First-principles data

With r2SCAN+rVV10, we obtain for TlHI2 (P21/c) an energy above the convex hull of 46 meV/atom, a cohesive energy per atom of 2.23 eV/atom, a theoretical density of 5.57 g/cc and a formation energy per atom including spin-orbit coupling of -0.279 eV/atom.
Calculations on Zr2Mn3Ga (R-3m) with r2SCAN yield a fractional change in magnetic moment per fractional change in volume of 1.12 and a bulk modulus of elasticity of 91.4 GPa.
Calculations on SrYGa2 (P4/mmm) with r2SCAN yield a 4d orbital population per Y atom (occupied states) of 2.1, a normalized first moment of the occupied Y 4d projected density of states about EF of -2.32 eV, a 4s orbital population per Ga atom (occupied states) of 1.4, a normalized first moment of the occupied Ga 4s projected density of states about EF of -6.10 eV, a 4p orbital population per Ga atom (occupied states) of 2.4 and a normalized first moment of the occupied Ga 4p projected density of states about EF of -1.74 eV.
Calculations on valence-band holes in Cs3BP2 (C2/c) with HSE06 + SOC yield a peak τ-scaled power factor σS²/τ at 300 K of 12 ×10¹⁰ W/(m K² s).
Calculations on Gd3GaO (Pm-3m) with r2SCAN yield an average Bader volume per Gd atom of 20.4 Å³, an average Bader volume per Ga atom of 34.8 Å³ and an average Bader volume per O atom of 11.5 Å³.
Calculations on GdPdZn (P-62m) with r2SCAN yield an average Bader volume per Gd atom of 17.9 Å³, an average Bader volume per Pd atom of 23.9 Å³ and an average Bader volume per Zn atom of 17.8 Å³.
Calculations on Tl2RuF6 (C2/m) with r2SCAN shifted to the HSE06 gap yield a theoretical E_onset − Eg of 0.09 eV, a direct absorption onset at α = 10 μm⁻¹ of 5.02 eV, a direct contribution to the absorption coefficient at 589 nm of 0.00 per μm and an ideal PCE at 0.5 μm absorber thickness (direct transitions only) of 3.2 %.
With r2SCAN, we obtain for CoAl2Si2 (C2/m) an atomic volume of 13.9 Å^3/atom.